formula; space group; functional; result
Mn2Ga2Ge; P-3m1; r²SCAN+rVV10; "cell volume (5 atoms) 75.20 Å³; volume per atom 15.04 Å³"
Sc2AlSi2; I4/mmm; PBE; "cell volume 202.8 Å³; number of formula units Z 2"
LaGa6Zn; P4/mmm; r2SCAN; unit-cell volume (Z = 1) 155.3 Å³
Ba(NH3)2S2; P-1; r²SCAN+rVV10; unit cell volume (11 atoms) 141.7 Å³
RbNi2P2; I4/mmm; r2SCAN; "unit cell volume 196.6 Å³; number of atoms in the cell 10"
LuB; P6/mmm; r²SCAN+rVV10; "unit cell volume 62.32 Å³; number of atoms in the cell 4"
MnFe; P4/mmm; PET-OMat-S (machine-learned potential); "unit-cell volume 22.29 Å³; number of formula units Z 1; volume per atom 11.14 Å³"
TiAlC2; P4/mmm; LDA; conventional cell volume (4 atoms) 38.59 Å³
KNaLi2Se2; P4mm; WC; "unit cell volume 133.4 Å³; number of atoms in the cell 6"
YSe3; Cmcm; r²SCAN+D4; "volume of the conventional unit cell 371.0 Å³; number of atoms in the cell 16"
Ca2Cd2AlAs; P-6; PBEsol; unit-cell volume (18 atoms) 415.3 Å³
CdHgS2; P3m1; r²SCAN+SOC; "cell volume 306.8 Å³; number of formula units Z 3"
ZrTiV2S8; C2/m; rVV10; "unit cell volume 469.0 Å³; number of formula units Z 2"
Pb3CdSe2Te2; R-3m; r2SCAN; "unit cell volume (hexagonal axes) 725.7 Å³; number of atoms in the cell 24"
BaPbSn2O6; P4/mmm; PET-OMAD-S (machine-learned potential); volume of the conventional unit cell (Z = 1) 137.9 Å³
GdMg3(BF4)8; P-1; r²SCAN+rVV10; "cell volume 498.1 Å³; number of formula units Z 1; volume per atom 11.32 Å³"
Fe5Co3Ni6; Cm; PBEsol; volume of the conventional unit cell (Z = 2) 299.3 Å³
Mg5V6O10F2; P4/mmm; r²SCAN+U; "unit cell volume 232.5 Å³; number of atoms in the cell 23; volume per atom 10.11 Å³"
Zr3Se3S2Te; P1; rVV10; unit-cell volume (9 atoms) 237.4 Å³
Mo4InGeC2; P-6m2; PET-OMat-S (machine-learned potential); "unit cell volume 112.7 Å³; number of atoms in the cell 8"
Ga2Al2N3As; Cmm2; MS1; conventional cell volume (Z = 2) 216.4 Å³
calcium fluoride; P42/mnm; PBE; "unit cell volume 98.24 Å³; number of formula units Z 2"
SnGeSi4; Imm2; PET-MAD-S 1.6 (machine-learned potential); cell volume (12 atoms) 273.6 Å³
CsNaLi3Cl5; Pm; PBEsol; "volume of the conventional unit cell 237.4 Å³; number of formula units Z 1"
CsTlI2; P-3m1; PET-MAD-S 1.6 (machine-learned potential); unit cell volume (Z = 1) 201.0 Å³
Ti3V3Pb2O; P1; PBEsol; "unit cell volume 136.2 Å³; number of formula units Z 1"
Sc6Cr2CN; Fm-3m; r2SCAN; "volume of the conventional unit cell 734.2 Å³; number of formula units Z 4"
Ba3Zr2TiO9; P4/mmm; MACE-MPA-0 (machine-learned potential); "unit cell volume 220.4 Å³; number of formula units Z 1; volume per atom 14.69 Å³"
Ca3Tl4Al2; C2/m; PBEsol; conventional cell volume (18 atoms) 459.4 Å³
Ba5(PO4)3F; P63/m; r2SCAN; "volume of the unit cell 697.2 Å³; number of formula units Z 2"
Ba2Ga; I4/mmm; PET-MAD-S 1.6 (machine-learned potential); "volume of the unit cell (6 atoms) 259.6 Å³; volume per atom 43.26 Å³"
Y2Sc2CSb2; I4/mmm; PET-MAD-S 1.6 (machine-learned potential); "volume of the unit cell 316.0 Å³; number of atoms in the cell 14"